cubic Al$_3$Si (aluminum silicide) [Pm-3m] / r2SCAN+rVV10 / mean linear thermal expansion coefficient at 300 K within the full quasi-harmonic approximation (r2SCAN): 26.8 ppm/K / r²SCAN fraction of the positive part of CTE(300 K) compensated by modes with γ$_i$ < 0: 0.00 % / Young's modulus × (r2SCAN+vdW average linear CTE at 300 K)²: 32.1 J/(m³ K²)
Ag6(AsF6)F6 [R-3] / r²SCAN / intraband plasma frequency: 0.43 eV / square root of the mean-square Fermi velocity: 0.59 ×10⁵ m/s / figure of merit ρ$_{0λ}$: 164 ×10⁻¹⁶ Ω m² / smallest principal plasma frequency: 0.29 eV / largest principal value of ω$_p$: 0.49 eV / product of bulk resistivity and mean free path (ρ$_{0λ}$) along the optimal axis: 130 ×10⁻¹⁶ Ω m²
cubic Au$_7$Ge (gold germanide) [Fm-3m] / r²SCAN / mass density: 17.06 g/cm3 / mean nearest-neighbor separation: 2.923 Å / a-axis lattice constant: 8.267 Å / mean Au-site bond distance (CN = 12): 2.923 Å
monoclinic Eu$_2$(CN$_2$)Cl$_2$ [C2/m] / r²SCAN / magnetic moment: 2.0 Bohr magnetons per atom
tetragonal silica (SiO$_2$) [I-42d], O-site C / r2SCAN with HSE06 band edges / full width at half maximum of the emission band at 300 K for hole capture at charge -1: 0.82 eV
cubic ordered Sr$_{0.75}$Ca$_{0.25}$S [Pm-3m] / SG4 / direction-averaged optical dielectric constant: 4.976 / mean long-wavelength refractive index: 2.231 / linear birefringence (e-ray index minus o-ray index): 0.000
VPd14Zn [P4/mmm] / r²SCAN / g(E$_F$): 1.08 per eV per atom
Ni$_3$Ge (100) on a VRh$_3$ (100) substrate / r2SCAN+rVV10 / ideal work of separation: 5.49 J/m² / shortest nearest-neighbor distance across the interface: 2.32 Å / work function difference (Ni$_3$Ge minus VRh$_3$): 0.229 eV
trigonal RbMgNpBr$_6$ (rubidium magnesium neptunium bromide) [P-31c] / r2SCAN+rVV10 shifted to the HSE06 gap / n$_{⊥c}$ (λ = 589 nm): 1.74 / index of refraction along c at a wavelength of 589 nm: 1.70
tetragonal V$_2$Ni$_9$Ga intermetallic [P4/mmm] / r²SCAN / d$_{NN}$(V–Ni): 2.44 Å / minimum Ni–Ni interatomic distance: 2.47 Å / d$_{NN}$(Ni–Ga): 2.49 Å
monoclinic SiAsS$_3$ [C2/m] / r2SCAN+rVV10 / average volume per atom: 22 Å³/atom
hexagonal B$_3$O$_3$N [P6$_3$/mmc] / r²SCAN / E$_{form}$: -2.1 eV per atom
UIClF [R3m] / r2SCAN+rVV10 / calculated smallest direct band-gap energy E$_g$,dir: 1.35 eV / calculated electronic band gap E$_g$ with SOC included: 1.22 eV
ZrSiTe4 [Cmc21] / r2SCAN+rVV10 / exfoliation energy normalised by in-plane area: 23.0 meV/Å² / layer exfoliation energy (ΔE$_{exf}$): 84 meV/atom / monolayer IP: 4.95 eV / monolayer electron affinity: 3.98 eV
trigonal Ti$_9$C$_2$N$_4$ [P-3c1] / r²SCAN / E$_{form}$: -1.3 eV per atom
monoclinic Ca$_2$GaNbO$_6$ (calcium gallium niobium oxide) [P2$_1$/c] / r2SCAN shifted to the HSE06 gap / threshold energy for direct absorption of 1 per micrometer: 5.52 eV / calculated offset of the absorption onset above the band gap: 0.16 eV / threshold energy for direct absorption of 10 per micrometer: 5.59 eV / direct optical absorption coefficient α at λ = 589 nm: 0.00 per μm / photovoltaic efficiency limit of a 0.5 μm film from direct optical transitions: 0.0 %